Computed values

DFT-r2SCAN predicts that In2 Mo1 O8 Te1 in Cmmm has a modulus of elasticity in shear of 82.3 GPa, a Young's modulus of 206 GPa, a ν of 0.25, a mass density of 6.50 g/cm³, a modulus of hydrostatic compression of 134 GPa and a universal elastic anisotropy index of 2.3. DFT-r2SCAN predicts that Al1 Fe1 Ir1 Ti1 in F-43m has a modulus of elasticity in shear of 145 GPa, a Young's modulus of 359 GPa, a ν of 0.24, a mass density of 10.2 g/cm³, a modulus of hydrostatic compression of 231 GPa and a universal elastic anisotropy index of 0.01. DFT-r2SCAN gives Au1 Ca2 Pt1 in Amm2 a modulus of elasticity in shear of 27.1 GPa, a Young's modulus of 70.9 GPa, a ν of 0.31, a mass density of 8.20 g/cm³, a modulus of hydrostatic compression of 60.2 GPa and a universal elastic anisotropy index of 0.46. r2SCAN+rVV10 gives C16H20O in P21 a modulus of elasticity in shear of 4.5 GPa, a Young's modulus of 11.8 GPa, a ν of 0.32, a mass density of 1.20 g/cm³, a modulus of hydrostatic compression of 10.3 GPa and a universal elastic anisotropy index of 0.96.